| Formula | Space group | Theory | Result |
|---|---|---|---|
| tetragonal AlAs₂GaN₄ | I4̄ | PET-OMat-S (machine-learned potential) | unit cell volume 215.0 Å³; number of formula units Z 2 |
| WZ InP | - | DFT-LDA | unit cell volume 98.44 Å³; number of formula units Z 2; volume per atom 24.61 Å³ |
| cubic SrTl | Pm3̄m | DFT (PBE) | unit cell volume (Z = 1) 69.92 Å³ |
| trigonal NiSnTeO₆ | P3̄1c | r²SCAN+U | unit cell volume 198.2 Å³; number of formula units Z 2 |
| orthorhombic Nb₅Ru | Cmmm | DFT (r2SCAN) | unit cell volume (Z = 2) 205.7 Å³ |
| CsCdAs | P4/nmm | hybrid DFT (HSE06) | unit cell volume (6 atoms) 194.1 Å³ |
| orthorhombic TiRuIr₂O₈ | Pmmm | MACE-MPA-0 (machine-learned potential) | unit cell volume (12 atoms) 132.3 Å³ |
| tetragonal RhAl₅ | I4/mcm | DFT-LDA | unit cell volume 385.5 Å³; number of atoms in the cell 24 |
| Sn3Ge2 | Imm2 | DFT (r2SCAN) | unit cell volume 602.4 Å³; number of atoms in the cell 20 |
| monoclinic Ba₈InGe₂ | C2/m | DFT (r2SCAN) | unit cell volume 977.2 Å³; number of atoms in the cell 22 |
| orthorhombic CsZnInCl₄ | Pnma | r²SCAN+rVV10 | unit cell volume (28 atoms) 825.2 Å³ |
| cubic TaMo₃C₄ | Pm3̄m | DFT (PBE) | unit cell volume 85.36 Å³; number of formula units Z 1 |